Calculated properties

SrCaSn in Pnma
functional: G0W0 from r2SCAN
minimum vertical gap from one-shot GW before the excitonic correction: 0.81 eV